According to r2SCAN+D3(BJ), Ga$_{5}$Ir$_{2}$Ba [Immm] has a unit cell volume of 317.7 Å³ and a number of atoms in the cell of 16.

At the DFT-LDA level, MgHgZn3S5 [R3m] shows a conventional cell volume (hexagonal axes) of 615.5 Å³ and a number of formula units Z of 3.